Within PET-OMAD-S (machine-learned potential), HgTlAsSe (space group #160) is found to have a heat of formation of 0.0 eV per atom.
Within r2SCAN+rVV10, PbCdSiS4 (space group #62) is found to have a heat of formation of -0.8 eV per atom.
Within r2SCAN meta-GGA, Y2ZrIn (space group P4/mmm) is found to have a heat of formation of -0.3 eV per atom.
Sr12Ga6Sn (space group Im-3) was studied in r2SCAN meta-GGA, where its heat of formation equals -0.4 eV per atom.
LiBaTeF (space group #129) was studied in r2SCAN meta-GGA, where its heat of formation equals -2.6 eV per atom.
DyMgIn (space group P-62m) was studied in r2SCAN meta-GGA, where its heat of formation equals -0.5 eV per atom.
Within r2SCAN meta-GGA, TbPaGe2O8 (space group I-4m2) is found to have a heat of formation of -2.9 eV per atom.
Within r2SCAN meta-GGA, Au7Zn2Al (space group #15) is found to have a heat of formation of -0.2 eV per atom.
Sc2HfGe2 (space group #127) was studied in r2SCAN meta-GGA, where its heat of formation equals -0.8 eV per atom.
K2(NO2)(NO3) (space group #5) (spin-restricted) was studied in r2SCAN meta-GGA, where its heat of formation equals -1.0 eV per atom.
Zr2TiB2 (space group #127) was studied in r2SCAN meta-GGA, where its heat of formation equals -0.6 eV per atom.
Within r2SCAN meta-GGA, PbSn3Se4 (space group #65) is found to have a heat of formation of -0.5 eV per atom.
Within PET-MAD-S 1.6 (machine-learned potential), BeGePSb (space group #9) is found to have a heat of formation of -0.1 eV per atom.
Ga4N2PSb (space group #8) was studied in PET-OMat-S (machine-learned potential) (remark: doubtful: it includes the strain energy of another functional's geometry), where its heat of formation equals 0.2 eV per atom.
Pd2ZrGa (space group #225) was studied in r2SCAN-L, where its heat of formation equals -0.7 eV per atom.
Cs2I3O8(IO3) (space group P63) was studied in r2SCAN meta-GGA, where its heat of formation equals -0.7 eV per atom.
Au3Sn2Bi (space group #11) was studied in r2SCAN meta-GGA, where its heat of formation equals 0.0 eV per atom.
Within HSE06 hybrid DFT, YScCu2Te4 (space group #10) is found to have a heat of formation of -1.1 eV per atom.
Within r2SCAN meta-GGA, Ba4PdPt3 (space group #25) is found to have a heat of formation of -0.8 eV per atom.
Within HSE06 hybrid DFT, Hg2SiTe4 (space group #121) is found to have a heat of formation of -0.2 eV per atom.
Within r2SCAN+rVV10, Bi8S9 (space group #166) is found to have a heat of formation of -0.4 eV per atom.
Within r2SCAN+U, Cu2(SeO3)2·H2O (space group #14) is found to have a heat of formation of -0.9 eV per atom.
Sn5SSe3Te (space group #107) was studied in AM05 (remark: doubtful: it includes the strain energy of another functional's geometry), where its heat of formation equals -0.4 eV per atom.
InAl4NAs4 (space group #160) was studied in DFT-LDA, where its heat of formation equals -0.4 eV per atom.
Zr3Ta2Si3C (space group #193) was studied in r2SCAN meta-GGA, where its heat of formation equals -0.9 eV per atom.
ScSnS3 (space group #148) was studied in r2SCAN+rVV10, where its heat of formation equals -1.3 eV per atom.
Sr9In3O2 (space group #164) was studied in r2SCAN meta-GGA, where its heat of formation equals -1.1 eV per atom.
Within DFT (PBEsol), BaCu2InS4 (space group #23) is found to have a heat of formation of -0.8 eV per atom.
Within SevenNet-l3i5 (machine-learned potential), AuAlSn (space group P42/mmc) (1 + 1 superlattice) is found to have a heat of formation of -0.2 eV per atom.
Within r2SCAN meta-GGA, TaPdGe (space group #187) is found to have a heat of formation of -0.3 eV per atom.
CuPdTe4 (space group P2/m) was studied in r2SCAN+rVV10, where its heat of formation equals -0.1 eV per atom.
Within r2SCAN meta-GGA, TaMn2Pt (space group P4/mmm) is found to have a heat of formation of -0.4 eV per atom.